Computed values

We ran r2SCAN+rVV10 on Ag2GeBr6 (R-3, no. 148) and found that its total magnetic moment per formula unit is 0.00 μB.